{"compound": "Zr3Sc3Ru2Pt4", "space_group": "I4/mmm", "method": "HSE06 hybrid DFT", "cell volume V [Å³]": 424.6, "number of atoms in the cell": 24, "volume per atom [Å³]": 17.69}
{"compound": "YScAl2O6 (yttrium scandium aluminum oxide)", "space_group": "I-42m, No. 121", "method": "DFT (PBEsol)", "cell volume V [Å³]": 192.9, "number of atoms in the cell": 20}
{"compound": "Cd(NH3)2Br2", "space_group": "Cmm2, No. 35", "method": "HSE06+D3", "cell volume V (Z = 2) [Å³]": 289.7}
{"compound": "GaAlPSb", "space_group": "I212121", "method": "DFT (PBE)", "cell volume V [Å³]": 402.8, "number of formula units Z": 4}
{"compound": "MgAs2O6", "space_group": "P-31m, No. 162", "method": "HSE06 hybrid DFT", "cell volume V [Å³]": 89.37, "number of atoms in the cell": 9}
{"compound": "GaAlNAs", "space_group": "Pmn21", "method": "DFT (PBEsol)", "cell volume V (Z = 2) [Å³]": 128.4}
{"compound": "AGGS (AgGaGeS4)", "space_group": "I-4, No. 82", "method": "r2SCAN meta-GGA", "cell volume V [Å³]": 318.5, "number of atoms in the cell": 14, "volume per atom [Å³]": 22.75}
{"compound": "Zr2CoNi", "space_group": "P21/m", "method": "EAM (force field)", "remark": "doubtful: it relaxed to a cell whose proportions differ from the given one's by over 8%", "cell volume V [Å³]": 128.1, "number of formula units Z": 2}